Computed values

Crystal & Space group & Theory & Remark & Result \\
\hline
BaHgO$_2$ & P6$_3$/mcm & r2SCAN+rVV10 & - & net magnetic moment 0.00 μB per formula unit \\
Cs$_2$MnF$_5$ & P4/mmm & PBEsol+SOC & not the ground state & total magnetic moment 4.00 μB/formula unit \\
Rb$_2$Zn$_3$SiP$_4$ & C222 & DFT (r2SCAN) & - & net magnetic moment 0.00 μB/formula unit \\
RbLiGe$_2$I$_6$ & R3 & DFT (r2SCAN) & - & total magnetization 0.00 μB per formula unit \\
HCl & R-3c & r2SCAN+D4 & - & magnetic moment 0.00 μB per formula unit \\
CePdAs & P6$_3$/mmc & DFT (r2SCAN) & - & total magnetization 1.01 μB per formula unit \\
YZr3N4 & Pm-3m & DFT (r2SCAN) & - & total magnetic moment 0.00 μB per formula unit \\
CoGe & Pnma & DFT (r2SCAN) & - & total magnetization per formula unit 0.00 Bohr magnetons \\
Sm$_2$(SeO$_3$)$_3$ & P-1 & r2SCAN+D4 & 4f moments left out & net moment per formula unit 0.00 μB \\
corundum-type Mg$_4$Nb$_2$O$_9$ & - & DFT (r2SCAN) & - & net magnetic moment 0.00 μB/formula unit \\
Nb2CSe2 & P3m1 & r2SCAN+rVV10 & - & total magnetization per formula unit 0.00 Bohr magnetons \\
Ag2CuPSe4 & I-4 & r2SCANh & - & total spin moment per formula unit 0.00 μB \\
FeCo$_2$Pt$_3$ & Cm & optPBE-vdW & another spin order may be lower & net moment per formula unit 7.18 μB \\
TiFeCl$_6$ & R3 & r2SCAN+rVV10 & another spin order may be lower & net moment per formula unit 4.0 μB \\
RbGaSi7Te12 & P1, triclinic & hybrid DFT (HSE06) & - & total magnetic moment 0.00 μB/formula unit \\
TmCuAu$_6$ & Fm-3m & DFT (r2SCAN) & 4f moments left out & total magnetization 0.00 μB per formula unit \\
La$_2$GaGe$_2$ & Cmcm & DFT (PBE) & - & magnetic moment per formula unit 0.00 μB \\
LaRuGe & P4/nmm & DFT (r2SCAN) & - & net magnetic moment 0.00 μB/formula unit \\
Sb$_2$O$_2$Te & I4/mmm & r2SCAN+rVV10 & - & net moment per formula unit 0.00 μB \\
Li4Ni3Mn3Nb2O16 & P1 & r2SCAN+U & the magnetic order is undecided & total magnetic moment per formula unit 3.00 μB \\
CaPt$_2$Be & P6$_3$/mmc & r2SCAN+rVV10 & - & total spin moment per formula unit 0.00 μB \\
NiH & Fm-3m & r2SCAN+rVV10 & - & net moment per formula unit 0.00 μB \\
Ba$_2$GaSbO$_6$ & Fm-3m & DFT (r2SCAN) & - & magnetic moment 0.00 μB/formula unit \\
Na2MnO4 & Fd-3m & DFT (r2SCAN) & - & net moment 1.00 μB/formula unit \\